Simulation summary

PBEsol run on trigonal Ag2 Au1 Cl3 [#164] finished: cell volume = 121.0 Å³, number of atoms in the cell = 6, volume per atom = 20.17 Å³
r2SCAN run on orthorhombic As2 La1 Pd2 [#69] finished: cell volume (Z = 4) = 391.7 Å³, volume per atom = 19.59 Å³
r2SCAN run on tetragonal Al1 Sn2 Zr5 [#140] finished: cell volume = 698.9 Å³, number of atoms in the cell = 32
r2SCAN+D4 run on cubic ordered Al0.75In0.25N [#215] finished: cell volume = 91.76 Å³, number of atoms in the cell = 8
r2SCAN run on hedyphane (Ca2Pb3As3O12Cl) finished: cell volume = 643.6 Å³, number of formula units Z = 2
r2SCAN+D3(BJ) run on orthorhombic Br3 F3 Ti2 [#38] finished: cell volume = 368.1 Å³, number of formula units Z = 2, volume per atom = 23.01 Å³
r2SCAN+U run on BiVO3 [P21/c] finished: cell volume = 240.4 Å³, number of atoms in the cell = 20
r2SCAN run on tetragonal Li2 Mg1 Se4 Ti1 [#82] finished: cell volume (Z = 2) = 399.1 Å³, volume per atom = 24.95 Å³
PBEsol run on tetragonal Cd1 Mg2 Se4 Zn1 [#121] finished: cell volume (16 atoms) = 409.5 Å³
MACE-MPA-0 (machine-learned potential) run on monoclinic ordered ZnS0.6Se0.4 [#5] finished: cell volume (20 atoms) = 431.2 Å³
HSE06 run on monoclinic Ge4 Mo1 N14 Th4 Ti1 [#8] finished: cell volume = 678.7 Å³, number of formula units Z = 2
PET-OMat-S (machine-learned potential) run on rhombohedral B1 Ga2 In2 N5 [#160] finished: cell volume (hexagonal axes, 30 atoms) = 368.7 Å³
r2SCAN run on WC-type ZrSe [#187] finished: cell volume = 40.24 Å³, number of atoms in the cell = 2
PET-OMat-S (machine-learned potential) run on tetragonal Ag2 Ge1 Si1 Sr1 [#107] finished: cell volume = 212.7 Å³, number of formula units Z = 2
SevenNet-l3i5 (machine-learned potential) run on monoclinic Ag2 Br4 Cl2 Hf1 [#12] finished: cell volume = 579.6 Å³, number of atoms in the cell = 18, volume per atom = 32.20 Å³
PBEsol run on tetragonal Be1 Cu2 Ge1 S4 [#121] finished: cell volume = 269.5 Å³, number of atoms in the cell = 16, volume per atom = 16.85 Å³
rigid-ion Morse (force field) run on gahnite (ZnAl2O4) finished: cell volume = 522.1 Å³, number of formula units Z = 8
r2SCANh run on tetragonal Au1 Ba2 Lu1 O4 [#123] finished: cell volume = 153.7 Å³, number of formula units Z = 1, volume per atom = 19.21 Å³
rev-vdW-DF2 run on orthorhombic Ga1 O1 [#58] finished: cell volume = 116.6 Å³, number of formula units Z = 4
r2SCAN run on CaSbN [P21/m] finished: cell volume = 124.4 Å³, number of atoms in the cell = 6
HSE06 run on orthorhombic Be1 Mg3 Se1 Te3 [#25] finished: cell volume = 230.4 Å³, number of atoms in the cell = 8
r2SCAN run on cubic Cu7 O12 Sr1 [#204] finished: cell volume (Z = 2) = 382.4 Å³, volume per atom = 9.560 Å³
rVV10 run on C28H26Sn2 [P-1] finished: cell volume (56 atoms) = 578.1 Å³, volume per atom = 10.32 Å³
TPSS run on rock-salt CdS [Fm-3m] finished: cell volume (Z = 4) = 164.7 Å³, volume per atom = 20.59 Å³
r2SCAN run on Ba2PdNbO6 [Fm-3m] finished: cell volume = 549.2 Å³, number of formula units Z = 4, volume per atom = 13.73 Å³
r2SCAN run on Ta3B2 [P4/mbm] finished: cell volume (10 atoms) = 125.6 Å³
r2SCAN+rVV10 run on monoclinic Ga1 Nb1 O6 Pb2 [#8] finished: cell volume = 259.6 Å³, number of formula units Z = 2
r2SCAN run on triclinic O11 Sc4 Ta2 [#2] finished: cell volume (Z = 2) = 380.2 Å³, volume per atom = 11.18 Å³
r2SCAN run on rhombohedral Ni3 Rh1 Te8 [#148] finished: cell volume (hexagonal axes, Z = 3) = 811.8 Å³
LDA run on trigonal C1 Hf1 [#156] finished: cell volume = 300.3 Å³, number of formula units Z = 10
PBE run on rhombohedral Au4 Be1 O6 [#166] finished: cell volume (hexagonal axes) = 502.7 Å³, number of atoms in the cell = 33, volume per atom = 15.23 Å³
r2SCAN run on HfPdPb [F-43m] finished: cell volume (12 atoms) = 262.5 Å³